## Mn3Sn2 (Pnma)
DFT-r2SCAN results
net moment: 2.12 μB per atom

## LiYbW2O8 (P2/c)
DFT-r2SCAN results
field gradient Vzz (Li): 0.095 ×10²¹ V/m²
field gradient's asymmetry (Li): 0.79
quadrupole coupling size (Li): 0.092 MHz
highest NQR line (Li): 0.051 MHz
field gradient Vzz (W): 24.4 ×10²¹ V/m²
field gradient's asymmetry (W): 0.89